DFT results

Ba₄W₂SO₇ (space group C2/m) | PET-MAD-S 1.6 (machine-learned potential) | volume of the unit cell: 470.0 Å³ | number of formula units Z: 2
CuCr₂S₂Te₂ (space group Cm) | PBEsol | unit cell volume (28 atoms): 550.9 Å³
Cd₅ZnO₆ (space group P3̄m1) | r2SCAN | unit cell volume: 151.1 Å³ | number of atoms in the cell: 12
Ga₄P₃As (space group P3m1) | PBEsol | conventional cell volume: 165.6 Å³ | number of formula units Z: 1
scheelite-type BaWO4 (space group I41/a) | PBE0 | volume of the unit cell: 406.3 Å³ | number of atoms in the cell: 24
Be (space group P6₃/mmc) | PBE | volume of the conventional unit cell (2 atoms): 15.80 Å³ | volume per atom: 7.900 Å³
Nb6CN2 (space group P312) | PBEsol | unit cell volume (Z = 1): 120.1 Å³ | volume per atom: 13.34 Å³
Nb₂TaV₃ (space group R3̄m) | r2SCAN+D3(BJ)-ATM | unit cell volume (hexagonal axes, Z = 3): 285.6 Å³
FeScGeSe₅ (space group Cmc2₁) | r2SCAN+rVV10 | cell volume: 799.4 Å³ | number of formula units Z: 4
H5O2Cl (space group P2/m) | optB86b-vdW | cell volume V (Z = 1): 91.04 Å³
Ag2MoI4O14 (space group C2/c) | r2SCAN0 | cell volume V (Z = 4): 1236 Å³
Cd₃Hg₂S₄Se (space group I4̄m2) | LDA | volume of the unit cell (20 atoms): 490.0 Å³
SiZrO₄ (space group R3̄m) | MACE-MPA-0+D3(BJ) (machine-learned potential) | unit-cell volume (hexagonal axes, Z = 3): 171.2 Å³ | volume per atom: 9.509 Å³
Ba₄Ti₃O₁₀ (space group Cmce) | SevenNet-l3i5 (machine-learned potential) | unit cell volume: 978.6 Å³ | number of atoms in the cell: 68 | volume per atom: 14.39 Å³
Ag₈Rh₇SbS₁₆ (space group Cm) | r2SCANh | unit cell volume (Z = 2): 1267 Å³ | volume per atom: 19.80 Å³
Sc₄ZrCd₅ (space group P4/mmm) | r2SCAN | volume of the conventional unit cell: 217.6 Å³ | number of formula units Z: 1 | volume per atom: 21.76 Å³
VRhAs (space group P4/nmm) | r2SCAN | unit cell volume (6 atoms): 88.86 Å³
Sr₃Hf₂ZrO₉ (space group P3̄m1) | PBEsol | conventional cell volume: 208.0 Å³ | number of formula units Z: 1
NiS₂ (space group P6₃mc) | HSE06+D3(BJ) | cell volume V (6 atoms): 91.87 Å³
Na₂Ba₄O₅ (space group P3̄m1) | r2SCAN+rVV10 | unit cell volume: 209.1 Å³ | number of formula units Z: 1
MnFe (space group R3̄m) | r2SCAN | unit cell volume (hexagonal axes): 79.20 Å³ | number of atoms in the cell: 6
ScAgF₄ (space group P4/mmm) | MS-PBEl | unit cell volume (Z = 1): 79.88 Å³ | volume per atom: 13.31 Å³
LiTi₂As₃ (space group P4̄m2) | HSE06 | unit cell volume (Z = 1): 96.28 Å³ | volume per atom: 16.05 Å³
Co₆H (space group P3̄1m) | r2SCAN | unit cell volume: 65.87 Å³ | number of atoms in the cell: 7